Calculations on Na2P3 (Fmmm) with r2SCAN meta-GGA yield a calculated direct gap Eg^dir of 0.62 eV.